Computed values

CrPO4 (space group Pnma) by r²SCAN+U -> mean atoms-in-molecules (AIM) charge on Cr 1.98 e, mean atoms-in-molecules (AIM) charge on P 3.89 e, mean atoms-in-molecules (AIM) charge on O -1.47 e
CuBeGaSe3 (space group Cm, #8), vanadium replacing copper by r²SCAN with HSE06 band edges (remark: further charges may be stable) -> (2+/+) CTL above the VBM 0.06 eV, (2+/+) CTL below the CBM 1.74 eV, (+/0) CTL above the VBM 1.35 eV, (+/0) CTL below the CBM 0.45 eV, (0/2-) CTL above the VBM 1.79 eV, (0/2-) CTL below the CBM 0.01 eV
Y6CoRh5 (space group Cmmm) by r²SCAN with spin–orbit coupling -> magneto-crystalline anisotropy energy density K_MCA 0.043 MJ/m³, magnetocrystalline anisotropy energy 0.064 meV per magnetic atom
Fe6CoIr (space group P4/mmm, #123) by r2SCAN meta-GGA -> EFG V_zz (Co) 0.02 ×10²¹ V/m²
Rb4CsH5 (space group R-3m) by r²SCAN+D4 -> formation energy from the elements -0.30 eV per atom
alpha-strontium metatantalate, hydrogen at an interstitial site by r²SCAN, against HSE06's band edges -> donor energy level below the bottom of the conduction band 0.50 eV, acceptor CTL w.r.t. VBM 4.32 eV, deepest defect level measured from the nearest band edge 0.50 eV, defect formation energy of the +1 hydrogen interstitial at the valence band edge with respect to gaseous H2 -2.76 eV
amorphous (Al2O3)0.613(ZrO2)0.168(SiO2)0.151(Li2O)0.067 by r²SCAN+rVV10 (remark: a learned potential made the glass) -> ε_∞ 2.93, total static dielectric constant 8.84
Al2Ga2BP5 (space group R3m), R3m order with 0% unlike pairs by r2SCAN meta-GGA -> relative energy taking the R3m atomic ordering with 43% unlike-species pairs as zero 0.583 meV/atom
Rb2IClF6 (space group P1, #1) by r2SCAN meta-GGA -> EFG V_zz (I) -26.9 ×10²¹ V/m², electric field gradient asymmetry η at the iodine nucleus 0.19, absolute value of eQV_zz/h at the iodine nucleus 447 MHz, position of the highest-frequency peak in the iodine NQR spectrum 133 MHz, EFG V_zz (Cl) 4.54 ×10²¹ V/m², electric field gradient asymmetry η at the chlorine nucleus 0.19
ordered In0.5Ga0.5N (space group I-42d, #122) by r2SCAN meta-GGA -> highest lattice vibrational frequency 674 cm-1, maximum longitudinal phonon frequency at the Gamma point 670 cm-1, average phonon frequency 375 cm-1, equivalent Debye temperature for the first phonon frequency moment 719 K, largest phonon DOS gap 191 cm-1, vibrational zero-point energy 69.7 meV/atom
YSc3Hf2N6 (space group C2/m, #12) by r2SCAN meta-GGA -> daylight transmittance of a 10 nm film 95 %, width of the hyperbolic frequency range 0.00 eV, mean interband ε″ (800–2500 nm) 2.4
Ti4IrPd (space group P4/mmm, #123) by r2SCAN meta-GGA -> CIELAB lightness 82, CIELAB red-green coordinate a* -2, CIELAB b* 3, chroma in the CIE L*a*b* colour space 4
TaNiB3 (space group Cmcm, #63) by r2SCAN meta-GGA -> bulk modulus B 294 GPa
Ni6RuPt (space group P4/mmm, #123) by r2SCAN meta-GGA -> bulk modulus B 220 GPa
amorphous Y39Ta36Ti25 oxide by r²SCAN+rVV10 (remark: a learned potential made the glass) -> Cahill minimum lattice thermal conductivity at 300 K 0.91 W/m·K, Cahill-Pohl minimum thermal conductivity at high temperature 1.0 W/m·K, longitudinal elastic wave speed 4.92 km/s, shear wave speed 2.53 km/s
CaWF6 (space group R-3, #148) by r²SCAN+U -> magnitude of the spin contribution to the tungsten magnetic moment in the presence of SOC 0.93 Bohr magnetons, net spin moment with SOC 1.93 μB per formula unit
Sr4ON2 (space group P2/m, #10) by r2SCAN meta-GGA -> cell volume per atom 23.5 Å³ per atom
ordered InAs0.2Sb0.8 (space group I-4, #82) by DFT-LDA -> cell volume per atom 32.7 Å³ per atom
Rb2KRhF6 (space group Fm-3m, #225), n-type carriers by r²SCAN with spin–orbit coupling -> Seebeck coefficient at 900 K and a carrier concentration of 1e+18 cm⁻³ -825 μV/K, Seebeck coefficient at 900 K and a carrier concentration of 1e+19 cm⁻³ -626 μV/K, Seebeck coefficient at 900 K and a carrier concentration of 1e+20 cm⁻³ -428 μV/K, Seebeck coefficient at 900 K and a carrier concentration of 1e+21 cm⁻³ -228 μV/K
YbOsF6 (space group Fm-3m) by r2SCAN meta-GGA -> cell volume per atom 18.2 Å³ per atom
samarium orthoaluminate perovskite by LAK -> elastic stiffness coefficient c33 408 GPa, elastic stiffness coefficient c44 151 GPa, elastic stiffness coefficient c66 149 GPa
Zr5Co19P12 (space group P-62m) by r2SCAN meta-GGA -> formation energy from the elements -0.84 eV per atom
Cs4Rb3NaH8 (space group R-3m, #166) by r²SCAN+rVV10 -> average electron effective mass 0.49 mₑ
KPS2 (space group P-3m1, #164) by DFT-LDA -> θ_D from elastic constants 439.5 K